Calculated properties

[DFT (PBEsol)] NaCu3Hg2Ge2S8 (space group C2): cell volume = 657.7 Å³, number of formula units Z = 2
[r2SCAN+D3(BJ)] beta-diindium triselenide: volume of the unit cell (hexagonal axes, 15 atoms) = 381.8 Å³
[SevenNet-l3i5 (machine-learned potential)] NiCoFe₂ (space group Pmma, no. 51): unit cell volume = 182.5 Å³, number of atoms in the cell = 16
[PET-MAD-S 1.6 (machine-learned potential)] barium zinc fluoride (BaZnF₄) (space group R-3m, no. 166): unit cell volume (hexagonal axes, Z = 3) = 268.8 Å³, volume per atom = 14.93 Å³
[MACE-MPA-0 (machine-learned potential)] MgLaNO (space group P4/mmm): unit cell volume = 60.13 Å³, number of atoms in the cell = 4, volume per atom = 15.03 Å³
[DFT (PBEsol)] AlNO₄ (space group I-4, no. 82): conventional cell volume (Z = 2) = 130.9 Å³
[DFT (PBEsol)] In₂Al₃N₃Sb₂ (space group Cm, no. 8): unit cell volume = 368.6 Å³, number of atoms in the cell = 20
[rVV10] Zr₂NbTe₃SSe₂ (space group Cm, no. 8): volume of the conventional unit cell (18 atoms) = 490.3 Å³